Calculated properties

SiN2 (space group Pa-3), C-on-N substitution
functional: r²SCAN with HSE06 band edges
photoluminescence linewidth at 300 K for recombination of a conduction-band electron with the defect in charge state 0: 0.62 eV

zircon-type YAsO4 (space group I41/amd), O vacancy
functional: r²SCAN with HSE06 band edges
remark: further charges may be stable
photoluminescence linewidth at 300 K for recombination of a conduction-band electron with the defect in charge state +1: 0.71 eV

3C-carborundum, Mg-on-Si substitution
functional: DFT-HSE06
photoluminescence linewidth at 300 K for recombination of a conduction-band electron with the defect in charge state -1: 0.43 eV

scandium carbodiimide (space group R-3c), Mg-on-Sc substitution
functional: r²SCAN with HSE06 band edges
remark: further charges may be stable
photoluminescence linewidth at 300 K for recombination of a conduction-band electron with the defect in charge state 0: 0.56 eV

monoclinic ZrO2 (space group P21/c), P on Zr's site
functional: r²SCAN with HSE06 band edges
luminescence band width at 300 K for capture of a hole by the defect with charge -1: 0.74 eV

actinium(III) chloride (space group P6_3/m), O-on-Cl substitution
functional: r²SCAN+rVV10 with HSE06 band edges
photoluminescence linewidth at 300 K for recombination of a conduction-band electron with the defect in charge state 0: 0.72 eV

thortveitite-type dimagnesium diphosphate, Cu-on-Mg substitution
functional: r²SCAN with HSE06 band edges
luminescence band width at 300 K for capture of a hole by the defect with charge -1: 0.77 eV

Ga2SiS (space group I-42d), Mn on Ga's site
functional: r²SCAN with HSE06 band edges
remark: further charges may be stable
luminescence band width at 300 K for capture of a hole by the defect with charge -1: 0.21 eV